First-principles data

According to DFT-r2SCAN, rhombohedral Ga<sub>4</sub>IrNi<sub>2</sub>Sr [R-3m] has a unscreened plasma energy of free electrons of 4.23 eV, a least unscreened plasma energy over polarisations of 2.01 eV, a lowest plasmon of 13.95 eV, a plasmonic quality −ε1/ε2 at 633 nm of 0.25, a sunlight absorbed by an opaque piece of 46 % and a daylight through a 10 nm film of 34 %. According to r2SCAN+rVV10, BiS [P-3m1] has a states at the Fermi level of 0.086 per eV per atom. At the DFT-r2SCAN level, tetragonal CCoFe<sub>2</sub>Sc [P4/mmm] shows an energy of formation of -0.1 eV per atom. According to DFT-r2SCAN, the (010) monoclinic Ge<sub>6</sub>La<sub>4</sub>Mg<sub>7</sub> surface [C2/m] (terminated by Ge6La4Mg7 over Ge6La4Mg7) has a tensile surface stress averaged over directions of 1.1 N/m. At the HSE06 + spin-orbit coupling level, cubic RhSSb [P2<sub>1</sub>3] shows a undoped carriers of each sign (900 K) of 5.2e+16 per cm³. According to DFT-r2SCAN, monoclinic CaH<sub>2</sub>O<sub>12</sub>P<sub>4</sub> [P2<sub>1</sub>/c] (for T = 300 K) has a frequency below which heat is carried in 100 nm grains (50%) of 60 cm-1 and a frequency below which heat is carried in 100 nm grains (90%) of 483 cm-1. At the DFT-HSE06 level, electrons in TmBi2O4Br [P4/mmm] shows a highest power factor over relaxation time (300 K) of 2.3 ×10¹⁰ W/(m K² s), a highest power factor over relaxation time (600 K) of 6.3 ×10¹⁰ W/(m K² s) and a highest power factor over relaxation time (900 K) of 11 ×10¹⁰ W/(m K² s). According to DFT-r2SCAN, amorphous Co<sub>62</sub>Si<sub>10</sub>B<sub>28</sub> alloy (at.%) (remark: a learned potential made the glass) has a density of 7.63 g/cm³. According to DFT-r2SCAN, monoclinic Ca<sub>6</sub>NP<sub>2</sub>S [P2<sub>1</sub>/c] has a field gradient Vzz (S) of -2.70 ×10²¹ V/m², a field gradient's asymmetry (S) of 0.93, a quadrupole coupling size (S) of 4.54 MHz and a highest NQR line (S) of 2.57 MHz. At the r2SCAN+rVV10 level, zinc-blende InAs [F-43m] shows an elastic constant (C11) of 84.5 GPa, an elastic constant (C12) of 47.8 GPa and an elastic constant (C44) of 38.5 GPa. As measured, it has a C11 of 83.29 GPa (single crystal, 293 K), a C12 of 45.26 GPa (zinc blende, 300 K) and a C44 of 39.59 GPa (zinc blende, 300 K). At the DFT-r2SCAN level, rhombohedral C<sub>5</sub>CrTi<sub>4</sub> [R-3m] shows a states at the Fermi level per eV per atom of its element (Ti 3d) of 0.23, a states at the Fermi level per eV per atom of its element (Cr 3d) of 0.82 and a states at the Fermi level per eV per atom of its element (C 2p) of 0.19. At the r2SCAN+rVV10 level, cubic TiN(100) deposited on tetragonal BaHfN<sub>2</sub>(001) shows a shortest distance across of 2.05 Å and an interface dipole of 2.74 eV. At the DFT-r2SCAN level, YMgO(BO3) [Pnma] shows an energy above hull of 60 meV/atom, a cohesive energy of 6.54 eV/atom and a density of 3.89 g/cm³. At the HSE06+BSE level, the (010) orthorhombic BeS<sub>3</sub>Zn<sub>2</sub> surface [Imm2] (t<sub>film</sub> = 5.5 Å) shows a binding energy of the lowest direct exciton of 0.898 eV and an energy of the lowest bright exciton of 2.746 eV. At the DFT-r2SCAN level, the (001) tetragonal As<sub>2</sub>Ni<sub>4</sub>Sc surface [P4<sub>2</sub>/mnm] (t<sub>film</sub> = 3.7 Å) shows a density of states within about 0.2 eV of the Fermi level of 0.810 states/eV per atom. At the DFT-r2SCAN level, tetragonal PPd<sub>5</sub>Zn [P4/mmm] shows a nearest neighbours (Pd–P) of 2.40 Å and a nearest neighbours (Pd–Zn) of 2.75 Å.